{"compound": "Li3Ba4SiP2", "space_group": "Pm, No. 6", "system": "(001) surface", "method": "RPBE", "RPBE molecular adsorption energy of N2 [eV]": -0.32}